| formula | space group | system | method | remark | result |
|---|---|---|---|---|---|
| In$_{2}$Po$_{5}$ | - | Sn substituting for In in a sheet, 1 in 10 | DFT-HSE06 | - | calculated widest gap near the Fermi level 0.684 eV; calculated gap between filled and empty levels 0.000 eV |
| Tb$_{4}$CO$_{3}$ | P2/c, monoclinic | - | DFT-r2SCAN | - | energy of formation -2.59 eV per atom |
| Y$_{6}$As$_{3}$P$_{2}$Te | C2/m, monoclinic | - | DFT-r2SCAN | metallic, and in good metals electrons carry most of the heat | bulk over shear modulus 1.44; longitudinal sound speed 5.47 km/s; transverse sound speed 3.28 km/s; mean sound speed 3.63 km/s; Debye temperature 371 K; minimum lattice thermal conductivity 0.79 W/(m K) |
| ScZrFe4 | F-43m | - | DFT-r2SCAN | - | plasma frequency 3.11 eV; rms Fermi velocity 3.89 ×10⁵ m/s; resistivity times mean free path 22.7 ×10⁻¹⁶ Ω m²; spin polarisation of current 44 % |
| LaY$_{6}$Sc$_{2}$ | P$\bar{6}$2m, hexagonal | - | DFT-r2SCAN | - | quadrupole coupling size (Sc) 0.603 MHz; highest NQR line (Sc) 0.129 MHz |
| C$_{3}$H$_{4}$CdIN$_{3}$S | P2$_{1}$/c, monoclinic | - | r²SCAN+rVV10 | - | mean electron mass 3.80 electron masses |
| NbPdGa | I4mm, tetragonal | - | DFT-PBEsol | - | resistivity at 300 K 14.5 μΩ cm |
| BaCu8P4 | I4/m | - | DFT-r2SCAN | - | resistivity times mean free path along worst axis 32.8 ×10⁻¹⁶ Ω m² |
| Sc$_{2}$Mo$_{3}$Ge$_{4}$(1 0 0) slab | Pnma, orthorhombic | top layer 2 Sc, then Ge | DFT-r2SCAN | - | surface energy 1.85 J/m² |
| Ca3ScAlSb4 | R3c | no spin | DFT-r2SCAN | - | volume 29.5 Å³ per atom |
| Rh$_{2}$O$_{3}$(II) | - | - | r²SCAN shifted to the HSE06 gap | - | refractive index at 589 nm (along a) 3.43; refractive index at 589 nm (along b) 3.67; refractive index at 589 nm (along c) 3.79 |
| SrMnGe2O6 | C2/c | temperature: 300 | Boltzmann equation in PET-OMat, on a structure that the potential relaxed and DFT didn't | - | mean width of the phonons, as a share of their frequency, at 300 K by the Boltzmann equation in a learned potential 2.37 %; share of the lattice thermal conductivity that is tunnelling between modes at 300 K by the Boltzmann equation in a learned potential 12.09 %; share of the heat-carrying phonons' scattering that is by four-phonon collisions at 300 K by the Boltzmann equation in a learned potential 4.7 %; free path beyond which half of the heat is carried at 300 K by the Boltzmann equation in a learned potential 24.1 nm |
| Cu$_{2}$GaS$_{3}$ | Cc, monoclinic | - | DFT-r2SCAN | - | states at the Fermi level per eV per atom of its element (Cu 3d) 0.65; states at the Fermi level per eV per atom of its element (Ga 4s) 0.009; states at the Fermi level per eV per atom of its element (Ga 4p) 0.040; states at the Fermi level per eV per atom of its element (S 3p) 0.50 |
| Ba3Sr3As4P2 | P-62m | - | r²SCAN+rVV10 shifted to the HSE06 gap | - | refractive index at long wavelengths 2.75; electronic permittivity 7.57; refractive index at 589 nm 3.41; birefringence at long wavelengths 0.610; birefringence at 589 nm 1.411; onset of direct absorption at 1 per μm 1.68 eV |
| Si$_{0.56}$Al$_{0.44}$O$_{x}$N$_{y}$ glass (N/(N+O) = 0.39) | - | - | DFT-HSE06 | a learned potential made the glass | calculated gap with tail states 4.428 eV |
| Au$_{4}$Ga$_{2}$Sn | R$\bar{3}$m, rhombohedral | - | DFT-r2SCAN | - | unscreened plasma energy of free electrons 7.36 eV; least unscreened plasma energy over polarisations 7.16 eV; lowest plasmon 10.54 eV; plasmonic quality −ε1/ε2 at 633 nm 1.2; sunlight absorbed by an opaque piece 20 %; daylight through a 10 nm film 21 % |